Simulation summary

formula & space group & method & result & experimental value \\
\hline
U2Ta6N9 & C2/m & r2SCAN & mass density 13.96 g/cm3; signed distance to the hull of all other phases (positive above) 77 meV per atom; E_coh per atom 7.36 eV per atom; N(E_F) 0.12 per eV per atom & - \\
Ba3Fe2TiO9 & P3m1 & r2SCAN & mass density 6.33 g/cm3; E_coh per atom 5.64 eV per atom & - \\
IrSbTe & P213 & r2SCAN+D4 & mass density 11.06 g/cm3; signed distance to the hull of all other phases (positive above) -99 meV per atom & density 11.2 g/cm³ (pyrite type, 298 K, ordered, X-ray density) \\
LiYIn2 & Cmcm & PBEsol & mass density 6.05 g/cm3; N(E_F) 0.37 per eV per atom & - \\